First-principles data

Formula & Space group & System & Functional & Remark & Result \\
\hline
Sr$_4$NiPtCu$_2$P$_4$ & Imm2, No. 44 & (001) biaxial strain, ε = +2% & HSE06 hybrid DFT & doubtful & density of states within about 0.4 eV of the Fermi level 0.193 states/eV per atom \\
NbMo$_3$Se$_7$Te & P3m1, No. 156 & - & DFT-LDA & - & density of states within about 0.4 eV of the Fermi level 0.262 states/eV per atom \\
La$_2$Ag$_3$GaAl$_4$ & P$\bar{4}$m2, No. 115 & - & GGA-PBEsol & - & density of states within about 0.4 eV of the Fermi level 0.481 states/eV per atom \\
Y$_5$TeSe$_5$ & P$\bar{1}$, No. 2 & neutral Kr interstitial (Kr$_{i}$), 33-atom supercell & DFT-LDA & - & density of states within about 0.4 eV of the Fermi level 0.351 states/eV per atom \\
Fe$_6$BGe$_2$ & P$\bar{6}$2m, No. 189 & - & MGGAC & - & density of states within about 0.4 eV of the Fermi level 0.435 states/eV per atom; spin polarisation near the Fermi level -63.92 %; largest spin moment on one atom 2.535 μB \\
BaMo2O4 & Cmcm & - & r2SCAN+D3(BJ) & - & density of states within about 0.4 eV of the Fermi level 0.290 states/eV per atom \\
Y$_2$CuSe & P2$_1$/m, No. 11 & neutral Y self-interstitial (Y$_{i}$), 32-atom supercell & HISS & - & density of states within about 0.4 eV of the Fermi level 0.448 states/eV per atom \\
Mg4CuGa & I422 & Ag substituting for Mg, 1 in 16 & r2SCAN+SOC & - & density of states within about 0.4 eV of the Fermi level 0.339 states/eV per atom \\
PdPt23Te12 & Cm & - & r2SCAN meta-GGA & - & density of states within about 0.4 eV of the Fermi level 0.428 states/eV per atom \\
VCr2Mn3 & P4/mmm & neutral Mn vacancy (next to 4 Cr and 4 V), 24-atom cell & SCAN & doubtful: a missing or small moment may come from starting with too little spin, or none & density of states within about 0.4 eV of the Fermi level 1.105 states/eV per atom \\
PdAl & Pnma, No. 62 & - & optB88-vdW & - & density of states within about 0.4 eV of the Fermi level 0.263 states/eV per atom \\
LaAuZn2Ga & F222 & - & optB86b-vdW & - & density of states within about 0.4 eV of the Fermi level 0.619 states/eV per atom \\
Mg$_3$Pd$_4$Sb & R$\bar{3}$m, No. 166 & neutral Sb vacancy (V$_{Sb}$), 32-atom supercell & GGA-PBEsol & - & density of states within about 0.4 eV of the Fermi level 0.390 states/eV per atom \\
WIr2Pt2 & P4/m & 1 + 1 superlattice & vdW-DF-C09 & - & density of states within about 0.4 eV of the Fermi level 0.991 states/eV per atom \\
ordered Ta$_{0.5}$Nb$_{0.5}$W & P4/mmm, No. 123 & Hf incorporated on the Ta sublattice (Hf$_{Ta}$), sublattice concentration 1/8 & HSE06 hybrid DFT & - & density of states within about 0.4 eV of the Fermi level 0.706 states/eV per atom \\
LaZr$_2$Ga$_2$ & I4/mmm, No. 139 & - & WC & - & density of states within about 0.4 eV of the Fermi level 1.147 states/eV per atom \\
IrNi$_7$GeSi$_7$ & Pm, No. 6 & Zn incorporated on the Ni sublattice (Zn$_{Ni}$) (site 7 of 7), sublattice concentration 1/14 & HSE06 hybrid DFT & - & density of states within about 0.4 eV of the Fermi level 0.213 states/eV per atom \\
La$_2$AgBi & P4/mmm, No. 123 & neutral Bi vacancy (V$_{Bi}$), 32-atom supercell & HSEsol & - & density of states within about 0.4 eV of the Fermi level 0.783 states/eV per atom \\
Zr$_6$In$_3$CAs$_2$ & Cm, No. 8 & - & GGA-PBEsol & - & density of states within about 0.4 eV of the Fermi level 0.504 states/eV per atom; shear modulus (Hill average) 53.72 GPa; Young's modulus (Hill average) 136.7 GPa; highest zone-centre vibration of the computed cell 524.2 cm⁻¹; energy of mixing from Zr2InAs and Zr2InC in the R3m structure 39.4 meV/atom; Poisson's ratio (Hill average) 0.272 \\
Ti$_2$Co$_4$Al$_3$ & P$\bar{3}$m1, No. 164 & neutral Al vacancy (V$_{Al}$) (14-fold site), 36-atom supercell & r2SCAN meta-GGA & - & density of states within about 0.4 eV of the Fermi level 0.374 states/eV per atom; spin polarisation near the Fermi level 46.38 %; net spin moment of the cell 16.64 μB; largest spin moment on one atom 1.427 μB \\
BaPtBi$_3$ & P1, No. 1 & Cs incorporated on the Ba sublattice (Cs$_{Ba}$), sublattice concentration 1/6 & GGA-PBEsol & - & density of states within about 0.4 eV of the Fermi level 0.492 states/eV per atom \\
NiSn$_2$ & Pnma, No. 62 & - & GGA-PBEsol & - & density of states within about 0.4 eV of the Fermi level 0.488 states/eV per atom \\
AuCu$_2$GeTe$_4$ & I$\bar{4}$2m, No. 121 & - & HSE06 hybrid DFT & - & density of states within about 0.4 eV of the Fermi level 0.380 states/eV per atom \\
Fe$_4$CoNi$_{15}$ & P4/mmm, No. 123 & at a pressure of 3 GPa & GGA-PBEsol & - & density of states within about 0.4 eV of the Fermi level 0.983 states/eV per atom; spin polarisation near the Fermi level -63.71 %; largest spin moment on one atom 2.853 μB \\
Y$_4$AlS$_3$ & Cmmm, No. 65 & - & HSE06 hybrid DFT & - & density of states within about 0.4 eV of the Fermi level 0.295 states/eV per atom \\
Zr$_4$Ir$_3$RhPt$_4$Zn$_4$ & P$\bar{4}$3m, No. 215 & - & SCAN+rVV10 & - & density of states within about 0.4 eV of the Fermi level 0.500 states/eV per atom \\
MgLaRu & P31m & Au substituting for Ru (next to 3 La and 6 Mg), 1 in 9 & MS-B86bl & - & density of states within about 0.4 eV of the Fermi level 0.552 states/eV per atom \\
NiAs-type titanium monoselenide & - & S incorporated on the Se sublattice (S$_{Se}$), sublattice concentration 1/18 & r2SCAN meta-GGA & doubtful: the average over energy may be far from the value at the Fermi level itself, and can even change the other way & density of states within about 0.4 eV of the Fermi level 0.678 states/eV per atom \\
SrRhO$_4$ & C2/c, No. 15 & - & DFT-LDA & - & density of states within about 0.4 eV of the Fermi level 0.759 states/eV per atom; spin polarisation near the Fermi level 11.63 %; largest spin moment on one atom 0.717 μB \\
WVS₃Se & P3m1 & at 4 GPa & HSE06+D3(BJ) & - & density of states within about 0.4 eV of the Fermi level 0.080 states/eV per atom; spin polarisation near the Fermi level 2.57 %; largest spin moment on one atom 1.095 μB \\
Au8In2Sb & C2/m & - & MS1 & - & density of states within about 0.4 eV of the Fermi level 0.324 states/eV per atom \\
Sc$_2$PdCuAl$_4$ & Amm2, No. 38 & Nb incorporated on the Sc sublattice (Nb$_{Sc}$) (next to 10 Al and 3 Cu), sublattice concentration 1/8 & DFT-LDA & - & density of states within about 0.4 eV of the Fermi level 0.425 states/eV per atom \\